DFT results

Sc3Zr [P-6m2] by DFT-HSE06 => volume of the conventional unit cell 98.96 Å³, number of atoms in the cell 4
Pt3ScMg2 [P4/mmm] by HSE12 => volume of the conventional unit cell 97.59 Å³, number of formula units Z 1